DFT results

Zr2Hf (P6/mmm); PBEsol, quasi-harmonic to first order, at constant pressure; isobaric heat capacity C_p at 300 K (PBEsol) 74.7 J/(mol K)
KLiMg2H6 (P-31m); PBEsol, quasi-harmonic to first order, at constant pressure; isobaric heat capacity C_p at 300 K (PBEsol) 134 J/(mol K)
ThOsBN (P4/nmm); PBEsol, quasi-harmonic to first order, at constant pressure, with the electrons' part, if any; isobaric heat capacity C_p at 300 K (PBEsol) 82.0 J/(mol K)
hexagonal ReB2; PBEsol, quasi-harmonic to first order, at constant pressure; isobaric heat capacity C_p at 300 K (PBEsol) 47.4 J/(mol K)
CsCl-type ZnHo; PBEsol, quasi-harmonic to first order, at constant pressure; isobaric heat capacity C_p at 300 K (PBEsol) 51.0 J/(mol K)
NbO (Pm-3m); PBEsol, quasi-harmonic to first order, at constant pressure; isobaric heat capacity C_p at 300 K (PBEsol) 40.6 J/(mol K); vs measured: heat capacity = 9.86 cal/(mol K) (298 K)
BiBaCs (P63/mmc); PBEsol, quasi-harmonic to first order, at constant pressure, with the electrons' part, if any; isobaric heat capacity C_p at 300 K (PBEsol) 77.4 J/(mol K)
Ni3CdN (Pm-3m); PBEsol, quasi-harmonic to first order, at constant pressure; isobaric heat capacity C_p at 300 K (PBEsol) 113.5 J/(mol K)
Tm4IrHg3 (P4/mmm); PBEsol, quasi-harmonic to first order, at constant pressure, with the electrons' part, if any; isobaric heat capacity C_p at 300 K (PBEsol) 205.6 J/(mol K)
Zr2PN (P63/mmc); PBEsol, quasi-harmonic to first order, at constant pressure; isobaric heat capacity C_p at 300 K (PBEsol) 85.2 J/(mol K)
LaB2C4 (Cmmm); PBEsol, quasi-harmonic to first order, at constant pressure; isobaric heat capacity C_p at 300 K (PBEsol) 88.9 J/(mol K)
TbAg2Si2 (I4/mmm); PBEsol, quasi-harmonic to first order, at constant pressure, with the electrons' part, if any; isobaric heat capacity C_p at 300 K (PBEsol) 118.5 J/(mol K)
HgBaNa2Sb2 (P3m1); PBEsol, quasi-harmonic to first order, at constant pressure, with the electrons' part, if any; isobaric heat capacity C_p at 300 K (PBEsol) 151.8 J/(mol K)
Dy2MgSi2 (P4/mbm); PBEsol, quasi-harmonic to first order, at constant pressure, with the electrons' part, if any; isobaric heat capacity C_p at 300 K (PBEsol) 117.5 J/(mol K)
MoPt (Pmma); PBEsol, quasi-harmonic to first order, at constant pressure, with the electrons' part, if any; isobaric heat capacity C_p at 300 K (PBEsol) 48.8 J/(mol K)
NiScNdAs2 (P63mc); PBEsol, quasi-harmonic to first order, at constant pressure, with the electrons' part, if any; isobaric heat capacity C_p at 300 K (PBEsol) 119.5 J/(mol K)